Simulation summary

| Compound | Symmetry | Case | Theory | Remark | Result |
|---|---|---|---|---|---|
| PrCu2Si2 | I4/mmm | - | r2SCAN | - | absorptive part of the interband relative permittivity at 0.5 eV 15; absorptive part of the interband relative permittivity at 0.75 eV 14; absorptive part of the interband relative permittivity at 1 eV 12; absorptive part of the interband relative permittivity at 1.25 eV 15; absorptive part of the interband relative permittivity at 1.5 eV 20; absorptive part of the interband relative permittivity at 2 eV 19 |
| Cu2MnS3 | Cmc21 | - | HSE06 | - | computed energy gap for one spin direction 3.21 eV |
| Rb2I2BrCl | P-1 | 2 + 2 superlattice | N12 | - | average ε_∞ 3.205; polarization-averaged long-wavelength refractive index 1.790 |
| BaMgGa | Pnma | - | r2SCAN | - | Fermi-level density of states 0.94 per eV per atom |
| Ti4Rh3Au5 | C2/m | - | r2SCAN | - | average distance between Rh and its 12 nearest neighbours 2.775 Å; average distance between Au and its 12 nearest neighbours 2.833 Å |
| RbPbTmBr6 | P312 | - | HSE06 | 4f levels left out | computed minimum direct energy gap 4.96 eV |
| Ba4Y2Cu6O13 | Pmmm | at 300 K | r2SCAN | - | median mean free path of heat-carrying phonons 4.6 nm; median group speed of heat-conducting phonon modes 2.4 km s⁻¹; median lifetime of heat-carrying phonons 2.9 ps |
| TaFe4Ni15 | P4/mmm | - | r2SCAN | - | density of states at the Fermi level with spin-orbit coupling 0.57 per eV per atom; cohesive energy with SOC 4.88 eV atom⁻¹ |